DFT results

At the vdW-DF-C09 level, YCo2Si2 (space group I4/mmm) shows a cell volume V of 144.0 Å³, a number of atoms in the cell of 10 and a volume per atom of 14.40 Å³. At the MS2 level, calcium metavanadate (space group C2/m) shows a cell volume V of 262.6 Å³, a number of atoms in the cell of 18 and a volume per atom of 14.59 Å³. According to r²SCAN, ScTiNi2Si2 (space group P21/m) has a cell volume V of 166.0 Å³, a number of atoms in the cell of 12 and a volume per atom of 13.83 Å³. According to r²SCAN, Ba2Al4Si3Sn (space group P-4m2) has a cell volume V (10 atoms) of 233.5 Å³ and a volume per atom of 23.35 Å³. At the HSE06 level, La4O4TeS (space group P-3m1) shows a cell volume V (10 atoms) of 210.2 Å³. At the r²SCAN level, CdGeAs2 (space group P-4m2) shows a cell volume V (Z = 1) of 101.8 Å³. At the r²SCAN level, ZrSi2-type hafnium digermanide shows a cell volume V of 214.0 Å³ and a number of atoms in the cell of 12. According to rVV10, ZrTiTe6 (space group Pm) has a cell volume V of 236.0 Å³ and a number of formula units Z of 1. According to PBEsol, SrRh2SiAs (space group I4mm) has a cell volume V (Z = 2) of 178.6 Å³. According to r2SCAN+rVV10, AuPO3 (space group C2/c) has a cell volume V of 604.8 Å³ and a number of atoms in the cell of 40. According to PBEsol+D3, Ga2AlNP2 (space group P3m1) has a cell volume V of 102.4 Å³ and a number of atoms in the cell of 6. At the HSEsol level, lithium aluminum disulfide (space group P-4m2) shows a cell volume V (Z = 1) of 76.52 Å³ and a volume per atom of 19.13 Å³. According to r2SCAN+rVV10, SrSnGeSe3S (space group P21/m) has a cell volume V (14 atoms) of 375.3 Å³. At the HSE06 level, K3TlF4 (space group Pm-3m) shows a cell volume V of 162.4 Å³ and a number of formula units Z of 1. According to PBEsol, Ti6Cd2C (space group Fm-3m) has a cell volume V of 570.5 Å³ and a number of atoms in the cell of 36. According to r²SCAN, PtSnSe (space group Pca21) has a cell volume V of 252.0 Å³ and a number of atoms in the cell of 12.